orthorhombic Ba₃MgGeN₄(0 0 1) surface (Pnna), terminated by 3 Ba, with 2 N beneath, from the bulk band edges by DFT-HSE06 -> surface electron affinity (EA) -0.02 eV